Calculations on KCoSe2 [R3m] with r²SCAN yield a formation energy of -0.70 eV per atom.

With GGA-PBEsol, we obtain for L21 Pd₂ZrIn a formation energy of -0.73 eV per atom.